zirconium manganese silicide ZrMnSi (space group Pnma, No. 62) by the RPA on formation and cohesion (on r²SCAN's orbitals) => cohesive energy E_coh from ACFDT-RPA 5.01 eV atom⁻¹